r2SCAN+U run on Y3Cu3O8 (P21) finished: unit cell volume (Z = 2) = 375.5 Å³
PET-MAD-S 1.6 (machine-learned potential) run on CdHgSTe (P3m1, No. 156) finished: cell volume V = 121.9 Å³, number of formula units Z = 1, volume per atom = 30.47 Å³
DFT (r2SCAN) run on ZrRu7 (Fm-3m) finished: unit cell volume = 459.8 Å³, number of atoms in the cell = 32, volume per atom = 14.37 Å³
optB88-vdW run on IrRuO4 (Cmmm, No. 65) finished: unit-cell volume (Z = 2) = 129.3 Å³
DFT-PBE run on TlAl2P3 (I-4m2, No. 119) finished: volume of the conventional unit cell (12 atoms) = 276.6 Å³
r2SCAN+SOC run on Sr4GeTe5 (I4/mmm, No. 139) finished: unit cell volume (20 atoms) = 716.2 Å³
revPBE+D3 run on EuCdGeSe4 (Ama2, No. 40) finished: unit-cell volume (28 atoms) = 723.8 Å³
CHGNet 0.3.0 (machine-learned potential) run on NbW2Mo (Cmm2, No. 35) finished: unit-cell volume (8 atoms) = 132.8 Å³
vdW-DF-cx run on LuSe2 (Pnma, No. 62) finished: unit cell volume (24 atoms) = 645.6 Å³
TPSS run on NiCu2Pt (P4/mmm, No. 123) finished: cell volume = 49.06 Å³, number of atoms in the cell = 4
DFT (LDA) run on AgAlSnS4 (I-4, No. 82) finished: conventional cell volume (Z = 2) = 312.0 Å³
DFT (LDA) run on GeZnTe2 (R-3m) finished: unit-cell volume (hexagonal axes) = 284.7 Å³, number of formula units Z = 3, volume per atom = 23.73 Å³
DFT (r2SCAN) run on LuPd2Al (P63/mmc, No. 194) finished: volume of the conventional unit cell (16 atoms) = 286.6 Å³
DFT-PBEsol run on PtPbF6 (R-3, No. 148) finished: unit-cell volume (hexagonal axes, 24 atoms) = 392.3 Å³
DFT (r2SCAN) run on SnGe8C (Cm, No. 8) finished: cell volume V (Z = 2) = 428.1 Å³, volume per atom = 21.40 Å³
DFT (r2SCAN) run on Mg6AgIn2 (C2/m, No. 12) finished: cell volume (Z = 2) = 385.9 Å³